DFT results

At the r²SCAN level, Sc4PS2 (Cmcm) shows an orbital-resolved DOS at EF for Sc 3d (eV⁻¹ per Sc atom) of 0.92, an orbital-resolved DOS at EF for P 3p (eV⁻¹ per P atom) of 0.036 and an orbital-resolved DOS at EF for S 3p (eV⁻¹ per S atom) of 0.064. At the r²SCAN level, Ni5PdZn6 (Cmmm) shows an orbital-resolved DOS at EF for Ni 3d (eV⁻¹ per Ni atom) of 0.30, an orbital-resolved DOS at EF for Pd 4d (eV⁻¹ per Pd atom) of 0.10 and an orbital-resolved DOS at EF for Zn 3d (eV⁻¹ per Zn atom) of 0.009. At the r²SCAN level, V12AlAs3 (Pmmm) shows an orbital-resolved DOS at EF for V 3d (eV⁻¹ per V atom) of 1.31, an orbital-resolved DOS at EF for Al 3p (eV⁻¹ per Al atom) of 0.32, an orbital-resolved DOS at EF for As 4s (eV⁻¹ per As atom) of 0.009 and an orbital-resolved DOS at EF for As 4p (eV⁻¹ per As atom) of 0.070. According to r²SCAN, Ba2LaMg (P4mm) has an orbital-resolved DOS at EF for Ba 5d (eV⁻¹ per Ba atom) of 0.96, an orbital-resolved DOS at EF for La 5d (eV⁻¹ per La atom) of 1.12 and an orbital-resolved DOS at EF for La 4f (eV⁻¹ per La atom) of 0.093. At the r²SCAN level, Mg2Mn12P7 (P-6) shows an orbital-resolved DOS at EF for Mn 3d (eV⁻¹ per Mn atom) of 0.42 and an orbital-resolved DOS at EF for P 3p (eV⁻¹ per P atom) of 0.094. According to r²SCAN, Nb3VW4 (P4/mmm) has an orbital-resolved DOS at EF for Nb 4d (eV⁻¹ per Nb atom) of 0.43, an orbital-resolved DOS at EF for V 3d (eV⁻¹ per V atom) of 0.81 and an orbital-resolved DOS at EF for W 5d (eV⁻¹ per W atom) of 0.56. According to r²SCAN, Ti13Ge3 (Pmm2) has an orbital-resolved DOS at EF for Ti 3d (eV⁻¹ per Ti atom) of 0.86, an orbital-resolved DOS at EF for Ge 4s (eV⁻¹ per Ge atom) of 0.013 and an orbital-resolved DOS at EF for Ge 4p (eV⁻¹ per Ge atom) of 0.14. At the r²SCAN level, Mg3CoRh2Sn3 (P-62m) shows an orbital-resolved DOS at EF for Co 3d (eV⁻¹ per Co atom) of 0.83, an orbital-resolved DOS at EF for Rh 4d (eV⁻¹ per Rh atom) of 0.45, an orbital-resolved DOS at EF for Sn 5s (eV⁻¹ per Sn atom) of 0.066 and an orbital-resolved DOS at EF for Sn 5p (eV⁻¹ per Sn atom) of 0.35. At the r²SCAN level, Ni2PdPt6 (C2/m) shows an orbital-resolved DOS at EF for Ni 3d (eV⁻¹ per Ni atom) of 0.31, an orbital-resolved DOS at EF for Pd 4d (eV⁻¹ per Pd atom) of 0.93 and an orbital-resolved DOS at EF for Pt 5d (eV⁻¹ per Pt atom) of 0.79. At the r²SCAN level, Cu7Ag (Fmmm) shows an orbital-resolved DOS at EF for Cu 3d (eV⁻¹ per Cu atom) of 0.096 and an orbital-resolved DOS at EF for Ag 4d (eV⁻¹ per Ag atom) of 0.055. According to r²SCAN, Ca4CuAg3 (Pmm2) has an orbital-resolved DOS at EF for Ca 3d (eV⁻¹ per Ca atom) of 0.55, an orbital-resolved DOS at EF for Cu 3d (eV⁻¹ per Cu atom) of 0.054 and an orbital-resolved DOS at EF for Ag 4d (eV⁻¹ per Ag atom) of 0.030. According to r²SCAN+rVV10, La6P2N (P21/c) has an orbital-resolved DOS at EF for La 5d (eV⁻¹ per La atom) of 0.83, an orbital-resolved DOS at EF for La 4f (eV⁻¹ per La atom) of 0.080, an orbital-resolved DOS at EF for P 3p (eV⁻¹ per P atom) of 0.097 and an orbital-resolved DOS at EF for N 2p (eV⁻¹ per N atom) of 0.10. According to r²SCAN, Y2Pt7Ga12 (P-6) has an orbital-resolved DOS at EF for Y 4d (eV⁻¹ per Y atom) of 0.38, an orbital-resolved DOS at EF for Pt 5d (eV⁻¹ per Pt atom) of 0.13, an orbital-resolved DOS at EF for Ga 4s (eV⁻¹ per Ga atom) of 0.031 and an orbital-resolved DOS at EF for Ga 4p (eV⁻¹ per Ga atom) of 0.15. According to r²SCAN, Y3InO (P63/mmc) has an orbital-resolved DOS at EF for Y 4d (eV⁻¹ per Y atom) of 0.69, an orbital-resolved DOS at EF for In 5s (eV⁻¹ per In atom) of 0.020, an orbital-resolved DOS at EF for In 5p (eV⁻¹ per In atom) of 0.13 and an orbital-resolved DOS at EF for O 2p (eV⁻¹ per O atom) of 0.059. At the r²SCAN level, TiPtAl (P-62m) shows an orbital-resolved DOS at EF for Ti 3d (eV⁻¹ per Ti atom) of 0.73, an orbital-resolved DOS at EF for Pt 5d (eV⁻¹ per Pt atom) of 0.14 and an orbital-resolved DOS at EF for Al 3p (eV⁻¹ per Al atom) of 0.088. At the r²SCAN level, TiRhAuZn (P4mm) shows an orbital-resolved DOS at EF for Ti 3d (eV⁻¹ per Ti atom) of 1.27, an orbital-resolved DOS at EF for Rh 4d (eV⁻¹ per Rh atom) of 0.49, an orbital-resolved DOS at EF for Au 5d (eV⁻¹ per Au atom) of 0.11 and an orbital-resolved DOS at EF for Zn 3d (eV⁻¹ per Zn atom) of 0.007.